{"formula": "WMo₃", "sg": "P4/mmm", "xc": "PW91", "cell volume V (4 atoms) [Å³]": 63.59}
{"formula": "Mo₂IrRh", "sg": "P4/mmm", "xc": "HSEsol", "cell volume V (4 atoms) [Å³]": 56.47}
{"formula": "AlAg", "sg": "Pm3̄m", "xc": "PBEsol", "cell volume V (Z = 1) [Å³]": 32.24}
{"formula": "Tl3SrInTe3", "sg": "Fmm2", "xc": "r2SCAN+rVV10", "cell volume V [Å³]": 2095, "number of atoms in the cell": 64}